{"formula": "NiCu", "sg": "R-3m", "case": "(0001) surface, slab: large", "xc": "r2SCAN meta-GGA", "adsorption energy of C by r2SCAN [eV]": 4.07, "adsorption energy of CH3 by r2SCAN [eV]": 0.84, "adsorption energy of C less that of CH3 by r2SCAN [eV]": 3.23}